We ran PBEsol+DMFT on tetragonal Al₈Fe₄Hf (I4/mmm, no. 139) (2.5 GPa) and found that its Sommerfeld constant is 138.3 mJ/(mol K²).
We ran DFT (r2SCAN) on tetragonal La₃MgSn₁₂ (P4/mmm, no. 123) and found that its hull distance is 56 meV per atom, its atomization energy per atom is 3.68 eV/atom, its total DOS at the Fermi energy is 0.54 per eV per atom, its unrenormalised electronic heat capacity coefficient is 20.3 mJ/(mol K²), its density ρ is 7.14 g/cm³ and its energy of formation including the spin-orbit interaction is -0.388 eV/atom.
We ran DFT (r2SCAN) on orthorhombic Ni₃YZn₂ (Cmmm, no. 65) and found that its hull distance is 0.0 meV per atom, its atomization energy per atom is 3.89 eV/atom, its total DOS at the Fermi energy is 0.71 per eV per atom, its unrenormalised electronic heat capacity coefficient is 10.08 mJ/(mol K²) and its density ρ is 7.64 g/cm³.
When tetragonal CrRuTaV (P4mm, no. 99) is calculated with DFT (r2SCAN), the hull distance is 54 meV per atom, the atomization energy per atom is 5.84 eV/atom, the total DOS at the Fermi energy is 0.31 per eV per atom, the unrenormalised electronic heat capacity coefficient is 2.96 mJ/(mol K²), the density ρ is 11.44 g/cm³ and the energy of formation including the spin-orbit interaction is -0.241 eV/atom.
We ran PET-OMAD-S (machine-learned potential) on CaPbMo2O8 (I-4) and found that its coefficient of linear expansion at 300 K averaged over the three principal axes is 15.95 ppm/°C, its Grüneisen γ(300 K) is 1.478, its Cp(300 K) is 238.7 J/(mol K) and its absolute entropy at 298.15 K is 288.6 J/(mol K).
When Zr₀.₅₄La₀.₃₈Ba₀.₀₈O₁.₇₃ glass is calculated with r2SCAN+rVV10 (remark: a learned potential made the glass), the lattice vibrational entropy at 300 K is 2.72 k_B per atom and the ZPVE is 58.9 meV per atom.
We ran DFT (r2SCAN) on tetragonal Ca₂P₂Pd₅ (P4/mmm, no. 123) and found that its hull distance is 37 meV per atom, its atomization energy per atom is 4.35 eV/atom, its total DOS at the Fermi energy is 0.24 per eV per atom, its unrenormalised electronic heat capacity coefficient is 5.13 mJ/(mol K²) and its density ρ is 7.46 g/cm³.
We ran r2SCAN+rVV10 on Ca4YSe5 (I4/mmm) and found that its hull distance is 9 meV per atom, its atomization energy per atom is 4.94 eV/atom, its total DOS at the Fermi energy is 0.16 per eV per atom, its unrenormalised electronic heat capacity coefficient is 3.9 mJ/(mol K²) and its density ρ is 4.25 g/cm³.
When tetragonal CaGe₂Rh₄ (P4₂/mnm, no. 136) is calculated with r2SCAN, harmonic, the S_vib(298 K, r2SCAN) is 224.7 J/(mol K), the highest Γ-point phonon frequency without LO-TO splitting (r2SCAN) is 264 cm^-1, the frequency of the most unstable phonon mode from r2SCAN (negative, or 0 if all modes are stable) is 0 cm^-1, the lowest zone-center optical phonon frequency from r2SCAN (imaginary modes shown as negative) is 99 cm^-1, the average phonon frequency (r2SCAN) is 171 cm^-1 and the vibrational zero-point energy at the r²SCAN level is 31.8 meV per atom.
We ran DFT (r2SCAN) on tetragonal Ir₂NpP₂ (P4/nmm, no. 129) and found that its hull distance is 0.0 meV per atom, its atomization energy per atom is 6.07 eV/atom, its total DOS at the Fermi energy is 0.32 per eV per atom, its unrenormalised electronic heat capacity coefficient is 3.75 mJ/(mol K²), its density ρ is 13.9 g/cm³ and its energy of formation including the spin-orbit interaction is -0.960 eV/atom.
We ran r2SCAN+U on triclinic Ca₃Ir₂Mn₂O₁₂ (P1, no. 1) and found that its hull distance is 101 meV per atom, its total DOS at the Fermi energy is 0.17 per eV per atom, its unrenormalised electronic heat capacity coefficient is 7.8 mJ/(mol K²), its density ρ is 6.26 g/cm³ and its energy of formation including the spin-orbit interaction is -1.987 eV/atom.
When rhombohedral Co₃Zn₄ (R3̄m, no. 166) is calculated with PBEsol+DMFT, the Sommerfeld constant is 144.62 mJ/(mol K²).
When cubic NiRhScZn (F4̄3m, no. 216) is calculated with PBEsol+DMFT, the Sommerfeld constant is 7.332 mJ/(mol K²).
When triclinic ordered CuIn₀.₅Al₀.₅Se₀.₅S₁.₅ (P1, no. 1) is calculated with DFT (r2SCAN), the phonon entropy at 50 K is 16.0 J/(mol K), the phonon entropy at 100 K is 44.4 J/(mol K), the phonon entropy at 200 K is 92.0 J/(mol K), the phonon entropy at 298 K is 126.4 J/(mol K), the phonon entropy at 600 K is 192.4 J/(mol K) and the phonon entropy at 1000 K is 242.4 J/(mol K).
We ran DFT (r2SCAN) on hexagonal Al₁₂Ca₃Rh₄ (P6₃/mmc, no. 194) and found that its hull distance is 0.0 meV per atom, its atomization energy per atom is 4.51 eV/atom, its total DOS at the Fermi energy is 0.27 per eV per atom, its unrenormalised electronic heat capacity coefficient is 12.0 mJ/(mol K²) and its density ρ is 4.44 g/cm³.
When tetragonal EuMnOsP₂ (I4̄m2, no. 119) is calculated with DFT (r2SCAN), the hull distance is 51 meV per atom, the atomization energy per atom is 4.91 eV/atom, the total DOS at the Fermi energy is 0.53 per eV per atom, the unrenormalised electronic heat capacity coefficient is 6.30 mJ/(mol K²), the density ρ is 8.76 g/cm³ and the energy of formation including the spin-orbit interaction is -0.850 eV/atom.
When hexagonal Hf₂S (P6₃/mmc, no. 194) is calculated with DFT (r2SCAN), the lowest Γ-point phonon frequency excluding acoustic modes (imaginary reported as negative) is 79.10 cm^-1, the coefficient of linear expansion at 300 K averaged over the three principal axes is 6.589 ppm/°C, the α⊥c(300 K) is 5.481 ppm/°C, the c-axis coefficient of thermal expansion (CTE) at 300 K is 8.806 ppm/°C, the Grüneisen γ(300 K) is 1.388 and the Cp(300 K) is 70.83 J/(mol K).
When Cr4CH3 (Pm-3m) (double counting: fixed, bands: pbesol, kelvin: 600) is calculated with PBEsol+DMFT at 600 K with a fixed double counting, the share of the density of states projected onto magnetic ions at the poorer gap edge in dynamical mean-field theory (0 if there is no gap or a wide band sets it) is 0.00 % and the electronic heat capacity coefficient by DMFT is 22.4 mJ/(mol K²).
When orthorhombic Al₅CrV₃ (Imm2, no. 44) is calculated with PBEsol+DMFT, the Sommerfeld constant is 32.841 mJ/(mol K²).
When Hf₀.₈Mg₀.₁₂Sr₀.₀₈OxNy glass (N/(N+O) = 0.06) is calculated with r2SCAN+rVV10 (remark: a learned potential made the glass), the lattice vibrational entropy at 300 K is 2.49 k_B per atom and the ZPVE is 66.4 meV per atom.
When triclinic C₁₂H₁₄N₄S₂ (P1̄, no. 2) is calculated with r2SCAN+rVV10, the phonon entropy at 50 K is 45 J/(mol K), the phonon entropy at 100 K is 115 J/(mol K), the phonon entropy at 200 K is 227 J/(mol K), the phonon entropy at 298 K is 323 J/(mol K), the phonon entropy at 600 K is 592 J/(mol K) and the phonon entropy at 1000 K is 874 J/(mol K).
We ran PBEsol+DMFT on a (100)-oriented tetragonal GeLaNNi surface (P4/nmm, no. 129) (3.8 Å thick layer) and found that its Sommerfeld constant is 2.532 mJ/(mol K²).
Experimentally, O3W (P21/c) has a heat capacity of 73.76 J/(mol K) (298 K). When orthorhombic O₃W (P2₁2₁2₁, no. 19) is calculated with DFT (r2SCAN), the constant-volume heat capacity (Cv, 50 K) is 10.8 J/(mol K), the constant-volume heat capacity (Cv, 100 K) is 30.4 J/(mol K), the constant-volume heat capacity (Cv, 200 K) is 57.6 J/(mol K), the constant-volume heat capacity (Cv, 298 K) is 72.4 J/(mol K), the constant-volume heat capacity (Cv, 600 K) is 90.0 J/(mol K) and the constant-volume heat capacity (Cv, 1000 K) is 96.0 J/(mol K).
We ran DFT (r2SCAN) on orthorhombic Al₃CoHf (Pnma, no. 62) and found that its hull distance is 105 meV per atom, its atomization energy per atom is 4.79 eV/atom, its total DOS at the Fermi energy is 0.55 per eV per atom, its unrenormalised electronic heat capacity coefficient is 6.55 mJ/(mol K²), its density ρ is 6.79 g/cm³ and its energy of formation including the spin-orbit interaction is -0.417 eV/atom.